DFT results

formula, symmetry, functional, result
triclinic SnBe2SiSbAs3, P1, PBEsol, cell volume 173.3 Å³; number of formula units Z 1
monoclinic HfMoSn2S8 (hafnium molybdenum tin sulfide), C2/m, TM, unit cell volume 528.0 Å³; number of formula units Z 2
cubic TlLa4Te3 (thallium lanthanum telluride), Pm-3m, r2SCAN+rVV10, unit cell volume 272.1 Å³; number of atoms in the cell 8; volume per atom 34.01 Å³
orthorhombic Zn3PbTe2Se2, Cmm2, PBEsol+D3, unit cell volume (16 atoms) 420.2 Å³
Cs2NpBr6, Fm-3m, r2SCAN+rVV10, volume of the unit cell 1322 Å³; number of atoms in the cell 36
HfZr3, P63/mmc, r2SCAN+rVV10, cell volume 183.9 Å³; number of formula units Z 2
monoclinic bismuth monochloride (BiCl), C2/m, PBE+D3, unit cell volume 987.5 Å³; number of atoms in the cell 32
orthorhombic CeBC, Cmcm, r²SCAN, unit-cell volume (Z = 4) 163.3 Å³
orthorhombic lithium iron nitride (Li3FeN2), Ibam, PBE, unit cell volume (24 atoms) 218.9 Å³; volume per atom 9.120 Å³
tetragonal Ce15Cu2O32 (cerium copper oxide), I4/mmm, r2SCAN+U, volume of the unit cell 1296 Å³; number of formula units Z 2; volume per atom 13.22 Å³
CaUH5, P4/mmm, r²SCAN, unit cell volume (7 atoms) 74.83 Å³
LuPt2Si2, P4/nmm, r²SCAN, cell volume 167.4 Å³; number of formula units Z 2
orthorhombic Ca3IrSi3 (calcium iridium silicide), Cmcm, r²SCAN, volume of the unit cell 583.0 Å³; number of atoms in the cell 28; volume per atom 20.82 Å³
orthorhombic EuScO3 (europium scandium oxide), Pnma, r²SCAN, cell volume (Z = 4) 252.6 Å³; volume per atom 12.63 Å³
tetragonal InGe2Sb, I-42d, SevenNet-l3i5 (machine-learned potential), cell volume V (Z = 4) 472.1 Å³
Ca2Pd5Ga2Al, P4/mbm, r²SCAN, unit cell volume 348.4 Å³; number of formula units Z 2
monoclinic In5N2PSbAs, Cm, r²SCAN, conventional cell volume (Z = 2) 458.6 Å³
monoclinic ZrTaSnSe6 (zirconium tantalum tin selenide), Cm, rVV10, unit cell volume (18 atoms) 464.8 Å³
orthorhombic Cu2InS3 (copper indium sulfide), Fdd2, r²SCAN, unit cell volume (Z = 16) 1901 Å³
orthorhombic ZnAlCrO4 (zinc aluminum chromium oxide), Imma, r2SCAN+U, unit cell volume 276.4 Å³; number of formula units Z 4
B1 aluminum nitride, -, PBE, cell volume 67.88 Å³; number of atoms in the cell 8; volume per atom 8.485 Å³
tetragonal UCu2Si2 (uranium copper silicide), P4/nmm, PET-OMat-S (machine-learned potential), unit cell volume (10 atoms) 157.6 Å³; volume per atom 15.76 Å³
monoclinic WVGe2Si2, C2/m, PET-MAD-S 1.6 (machine-learned potential), cell volume (Z = 2) 164.9 Å³; volume per atom 13.74 Å³
Pd2Si3Ge, Pn-3m, MACE-MPA-0 (machine-learned potential), unit cell volume 205.0 Å³; number of formula units Z 2; volume per atom 17.08 Å³